First-principles data

- ScCo2Sn (Fm-3m), double counting: fixed, bands: pbesol, kelvin: 600: PBEsol+DMFT at 600 K with a fixed double counting, paramagnetic gap in the paramagnetic DMFT spectral function 0.0 eV, DMFT mass enhancement 1/Z 2.12, linear specific-heat coefficient γ (DMFT, per f.u.) 39.4 mJ/(mol K²), max. long-lived local moment mz (DMFT, PM phase) 0.51 μ_B, largest unscreened (instantaneous) local moment along one axis within DMFT 1.44 μ_B
- VTi2CaN4 (P2/c), double counting: following, kelvin: 600: PBEsol+DMFT at 600 K, paramagnetic gap in the paramagnetic DMFT spectral function 0.0 eV
- IrFe7Nb8Sb8 (Imm2): PBEsol+DMFT at 600 K with a fixed double counting, paramagnetic gap in the paramagnetic DMFT spectral function 0.0 eV, DMFT mass enhancement 1/Z 1.25, linear specific-heat coefficient γ (DMFT, per f.u.) 50.0 mJ/(mol K²), largest unscreened (instantaneous) local moment along one axis within DMFT 1.75 μ_B, DMFT local moment m_loc on long timescales 0.23 μ_B
- MoNbBa2O6 (Fm-3m), double counting: following, kelvin: 600: r2SCAN+DMFT at 600 K, paramagnetic gap in the paramagnetic DMFT spectral function 1.5 eV, max. long-lived local moment mz (DMFT, PM phase) 2.60 μ_B, largest unscreened (instantaneous) local moment along one axis within DMFT 2.84 μ_B
- Zr2Ta2Mn3 (P6/mmm), double counting: fixed, kelvin: 600: r2SCAN+DMFT at 600 K with a fixed double counting, paramagnetic gap in the paramagnetic DMFT spectral function 0.0 eV
- Fe5B2 (Cmmm): PBEsol+DMFT at 600 K with a fixed double counting, paramagnetic gap in the paramagnetic DMFT spectral function 0.0 eV, largest unscreened (instantaneous) local moment along one axis within DMFT 2.47 μ_B, max. long-lived local moment mz (DMFT, PM phase) 2.01 μ_B
- Ga5Mn2 (P4/mbm): PBEsol+DMFT at 600 K with a fixed double counting, paramagnetic gap in the paramagnetic DMFT spectral function 0.0 eV, largest unscreened (instantaneous) local moment along one axis within DMFT 2.79 μ_B, DMFT local moment m_loc on long timescales 2.22 μ_B
- Sr3NiPd8 (P-6m2), double counting: fixed, bands: r2scan, kelvin: 600: r2SCAN+DMFT at 600 K with a fixed double counting, paramagnetic gap in the paramagnetic DMFT spectral function 0.0 eV, max. long-lived local moment mz (DMFT, PM phase) 0.88 μ_B, largest unscreened (instantaneous) local moment along one axis within DMFT 1.04 μ_B
- Zn2NiBa (Cmcm): r2SCAN+DMFT at 600 K with a fixed double counting, paramagnetic gap in the paramagnetic DMFT spectral function 0.0 eV, DMFT mass enhancement 1/Z 1.06, linear specific-heat coefficient γ (DMFT, per f.u.) 4.9 mJ/(mol K²), largest unscreened (instantaneous) local moment along one axis within DMFT 0.81 μ_B, max. long-lived local moment mz (DMFT, PM phase) 0.03 μ_B
- Mn4WNb (F-43m), double counting: fixed, bands: r2scan, kelvin: 600: r2SCAN+DMFT at 600 K with a fixed double counting, paramagnetic gap in the paramagnetic DMFT spectral function 0.0 eV
- Mn3Hf3C (Fd-3m), double counting: fixed, bands: pbesol, kelvin: 600: PBEsol+DMFT at 600 K with a fixed double counting, paramagnetic gap in the paramagnetic DMFT spectral function 0.0 eV, max. long-lived local moment mz (DMFT, PM phase) 2.26 μ_B, largest unscreened (instantaneous) local moment along one axis within DMFT 2.93 μ_B
- Ti3V2Ge3 (P63/mcm): r2SCAN+DMFT at 600 K with a fixed double counting, paramagnetic gap in the paramagnetic DMFT spectral function 0.0 eV, DMFT mass enhancement 1/Z 1.25, linear specific-heat coefficient γ (DMFT, per f.u.) 18.6 mJ/(mol K²), largest unscreened (instantaneous) local moment along one axis within DMFT 1.82 μ_B, max. long-lived local moment mz (DMFT, PM phase) 0.21 μ_B
- L12 Ni3Mn: PBEsol+DMFT at 600 K with a fixed double counting, paramagnetic gap in the paramagnetic DMFT spectral function 0.0 eV, largest unscreened (instantaneous) local moment along one axis within DMFT 3.61 μ_B, max. long-lived local moment mz (DMFT, PM phase) 3.42 μ_B [experiment: band gap 0 eV (ordered fcc, metallic, no gap)]
- Ga4Co8Fe3Hf (R-3m): r2SCAN+DMFT at 600 K with a fixed double counting, paramagnetic gap in the paramagnetic DMFT spectral function 0.0 eV, largest unscreened (instantaneous) local moment along one axis within DMFT 2.84 μ_B, max. long-lived local moment mz (DMFT, PM phase) 2.64 μ_B
- Fe4Nb2KP4 (I4/mmm), double counting: fixed, bands: r2scan, kelvin: 600: r2SCAN+DMFT at 600 K with a fixed double counting, paramagnetic gap in the paramagnetic DMFT spectral function 0.0 eV, max. long-lived local moment mz (DMFT, PM phase) 1.25 μ_B, largest unscreened (instantaneous) local moment along one axis within DMFT 2.02 μ_B
- Al6Mn6NbSi8 (C2): PBEsol+DMFT at 600 K with a fixed double counting, paramagnetic gap in the paramagnetic DMFT spectral function 0.0 eV, DMFT mass enhancement 1/Z 1.62, linear specific-heat coefficient γ (DMFT, per f.u.) 37.4 mJ/(mol K²), largest unscreened (instantaneous) local moment along one axis within DMFT 2.01 μ_B, max. long-lived local moment mz (DMFT, PM phase) 0.62 μ_B